DFT results

DFT (LDA) predicts that CCrNTi [P4/mmm] (remark: not the ground state) has a net moment of 1.59 μB/formula unit.
DFT-HSE06 gives La2MgSeTe3 [Pnma] a net moment of 0.00 μB/formula unit.
DFT-PBEsol gives NaMoIn2F6 [Fm-3m] (remark: another spin order may be lower) a net moment of 3.0 μB/formula unit.
DFT-r2SCAN gives NaAlSi2 [I-42d] a net moment of 0.00 μB/formula unit.
PBE+U predicts that gadolinium osmium carbide (GdOs2C2) [Fddd] (remark: another spin order may be lower) has a net moment of 7.29 μB/formula unit.
DFT-r2SCAN gives barium ruthenium lead sulfide (Ba2RuPbS6) [P4/mmm] (remark: another spin order may be lower) a net moment of 3.14 μB/formula unit.
r2SCAN+U predicts that Mn2HF3 [C2/m] has a net moment of 0.00 μB/formula unit.
DFT-HSE06 predicts that BaO4Sr [P4/mmm] has a net moment of 0.00 μB/formula unit.
DFT-r2SCAN predicts that lanthanum cobalt germanide (LaCo2Ge) [P6_3/mmc] has a net moment of 2.85 μB/formula unit.
r2SCAN+rVV10 gives molybdenum oxide (MoO3) [Ima2] a net moment of 0.00 μB/formula unit.
r2SCAN+rVV10 predicts that cesium neptunium tin sulfide (Cs3Np3SnS8) [R-3m] has a net moment of 0.00 μB/formula unit.
r2SCAN+rVV10 gives intermetallic Rb2AgBi [Cmcm] a net moment of 0.00 μB/formula unit.
DFT-HSE06 predicts that strontium manganese chloride (SrMn2Cl6) [P-31m] (remark: other calculations of this phase find no net moment) has a net moment of 10.00 μB/formula unit.
DFT-HSE06 predicts that gadolinium tungsten oxide (Gd2W3O12) [P2_13] (remark: the magnetic order is undecided) has a net moment of 0.00 μB/formula unit.
DFT-r2SCAN predicts that intermetallic Tm5Ni2Bi [I4/mcm] (remark: 4f moments left out) has a net moment of 0.00 μB/formula unit.
DFT-r2SCAN predicts that barium praseodymium nickel oxide (BaPrNiO4) [Cmmm] (remark: 4f moments left out) has a net moment of 0.00 μB/formula unit.
DFT-PBEsol gives iron aluminum germanide (Fe5Al4Ge) [P4/mmm] (remark: another spin order may be lower) a net moment of 2.54 μB/formula unit.
DFT-HSE06 gives BaDyNbO6Sr [F-43m] (remark: 4f moments left out) a net moment of 0.00 μB/formula unit.
DFT-r2SCAN predicts that thallium chromium bromide (TlCrBr3) [C2/c] has a net moment of 0.00 μB/formula unit.
r2SCAN+rVV10 predicts that BiGeTe3 [C2/m] has a net moment of 0.00 μB/formula unit.
r2SCAN+U predicts that strontium bismuth copper oxide (SrBi4Cu3O12) [Im-3] has a net moment of 0.00 μB/formula unit.
DFT-r2SCAN gives intermetallic YAuAl3 [I4mm] a net moment of 0.00 μB/formula unit.
r2SCAN+rVV10 predicts that CuMgMnPtSe4 [P-3m1] (remark: the magnetic order is undecided) has a net moment of 0.94 μB/formula unit.
DFT-HSE06 predicts that LiMgAs [F-43m] has a net moment of 0.00 μB/formula unit.